Calculated properties

BaCaMgSbP (Cmc2<sub>1</sub>, no. 36); HSE06; calculated minimum vertical gap between the valence and conduction bands 1.39 eV; calculated electronic band gap E<sub>g</sub> with SOC included 1.20 eV; calculated lowest direct energy gap with spin–orbit effects 1.29 eV
Rb<sub>2</sub>HfI<sub>4</sub>Br<sub>2</sub> (I4/mmm, no. 139); HSE06; calculated minimum vertical gap between the valence and conduction bands 3.06 eV; calculated electronic band gap E<sub>g</sub> with SOC included 2.89 eV; calculated lowest direct energy gap with spin–orbit effects 2.89 eV
C12H11IN2O (P-1); HSE06; calculated minimum vertical gap between the valence and conduction bands 4.04 eV; calculated electronic band gap E<sub>g</sub> with SOC included 3.94 eV; calculated lowest direct energy gap with spin–orbit effects 4.04 eV
Rb2K3IO6 (C2/m); r2SCAN; calculated minimum vertical gap between the valence and conduction bands 2.52 eV; calculated electronic band gap E<sub>g</sub> with SOC included 2.48 eV
Ag<sub>3</sub>Cl<sub>8</sub> (C2/m, no. 12); HSE06; calculated minimum vertical gap between the valence and conduction bands 0.97 eV
UEr3Cs3S8 (No. 166); r²SCAN+rVV10 (remark: 4f levels left out); calculated minimum vertical gap between the valence and conduction bands 0.90 eV
Pb5(PO4)3Cl (P63/m); B3LYP; calculated minimum vertical gap between the valence and conduction bands 5.27 eV
RbCrP<sub>2</sub>S<sub>7</sub> (C2, no. 5); r2SCAN; calculated minimum vertical gap between the valence and conduction bands 2.19 eV
K<sub>3</sub>LiU<sub>2</sub>Se<sub>6</sub> (C2/m, no. 12); HSE06; calculated minimum vertical gap between the valence and conduction bands 2.13 eV
KCoBr2F (P21/m); r²SCAN+U+rVV10; calculated minimum vertical gap between the valence and conduction bands 3.14 eV
gamma-LiAlO<sub>2</sub>; HSE06; calculated minimum vertical gap between the valence and conduction bands 6.55 eV; calculated electronic band gap E<sub>g</sub> with SOC included 6.55 eV
Ag<sub>5</sub>AuF<sub>6</sub> (C2/m, no. 12); r2SCAN; calculated minimum vertical gap between the valence and conduction bands 0.93 eV; calculated electronic band gap E<sub>g</sub> with SOC included 0.70 eV
MgHg<sub>2</sub>CdTe<sub>4</sub> (I-42m, no. 121); GW (G0W0 from r²SCAN); calculated minimum vertical gap between the valence and conduction bands 1.29 eV; Z<sub>VBM</sub> 0.75; renormalisation factor Z at the conduction-band minimum 0.78; calculated electronic band gap E<sub>g</sub> with SOC included 1.04 eV; calculated lowest direct energy gap with spin–orbit effects 1.04 eV
K<sub>3</sub>LiIrO<sub>4</sub> (C2/c, no. 15); HSE06; calculated minimum vertical gap between the valence and conduction bands 2.57 eV
Li13P4N10Br3 (Fm-3m); r2SCAN; calculated minimum vertical gap between the valence and conduction bands 4.01 eV
Li<sub>4</sub>SrP<sub>2</sub> (R-3m, no. 166); HSE06; calculated minimum vertical gap between the valence and conduction bands 2.47 eV; calculated electronic band gap E<sub>g</sub> with SOC included 1.64 eV
Cs3KTe4 (Immm); r²SCAN+rVV10; calculated minimum vertical gap between the valence and conduction bands 0.88 eV; calculated electronic band gap E<sub>g</sub> with SOC included 0.56 eV
RbSb<sub>2</sub> (C2/m, no. 12); HSE06; calculated minimum vertical gap between the valence and conduction bands 1.24 eV; calculated electronic band gap E<sub>g</sub> with SOC included 0.83 eV; calculated lowest direct energy gap with spin–orbit effects 1.19 eV
Ce<sub>2</sub>Ti<sub>2</sub>O<sub>7</sub> (Fd-3m, no. 227); HSE06; calculated minimum vertical gap between the valence and conduction bands 2.27 eV
GaAlSe<sub>2</sub>Br<sub>2</sub> (Pm, no. 6); HSE06; calculated minimum vertical gap between the valence and conduction bands 3.55 eV
CuClF (Pmmn); HSE06; calculated minimum vertical gap between the valence and conduction bands 3.26 eV
ZrCl<sub>2</sub> (P-1, no. 2); HSE06; calculated minimum vertical gap between the valence and conduction bands 1.02 eV
KAu<sub>2</sub>F<sub>7</sub> (C2/c, no. 15); HSE06; calculated minimum vertical gap between the valence and conduction bands 4.11 eV; calculated electronic band gap E<sub>g</sub> with SOC included 3.99 eV; calculated lowest direct energy gap with spin–orbit effects 4.00 eV
half-Heusler VCoGe; r2SCAN; calculated minimum vertical gap between the valence and conduction bands 1.62 eV